Computed values

PBEsol predicts that Mn3Co4As (I4/mmm) has a current-weighted average electron MFP ⟨ℓ⟩ at 300 K of 11 nm and a transport spin polarization P (majority minus minority) of 100 %.
PBEsol gives FeNi3 (C2/m) a current-weighted average electron MFP ⟨ℓ⟩ at 300 K of 63 nm and a transport spin polarization P (majority minus minority) of 91 %.
PBEsol predicts that WCo7 (P-6m2) has a current-weighted average electron MFP ⟨ℓ⟩ at 300 K of 6.9 nm and a transport spin polarization P (majority minus minority) of 15 %.
PBEsol gives EuZn2Ge2 (P4/nmm) a current-weighted average electron MFP ⟨ℓ⟩ at 300 K of 11 nm and an abs((j_↑ − j_↓)/(j_↑ + j_↓)) of 0.0 %.